First-principles data

DFT-r2SCAN gives SmYCo4 (F-43m) a density of 8.41 g/cm³, an energy above competing phases of 74 meV/atom and a states at Fermi level of 1.04 per eV per atom.
r2SCAN+U predicts that Cu4FeAl3O8 (R-3m) has a gain of a spin spiral over the lowest collinear order of 1.1 meV per magnetic atom, a period of the spin spiral of 18 Å, an angle from collinear of the spiral's nearest spins that turn of 64 ° and a twist of the spin spiral of 200 ° per nm.
BEEF-vdW predicts that Ce2PdGe (P2_1/m) (remark: doubtful: it includes the strain energy of another functional's geometry) has an energy of formation of -0.7 eV/atom.
r2SCAN+rVV10 predicts that C6H11I3N2 (P-1) has an energy above hull of 172 meV/atom, a cohesive energy of 4.05 eV/atom, a density of 2.77 g/cm³ and a formation energy with spin-orbit coupling of -0.144 eV/atom.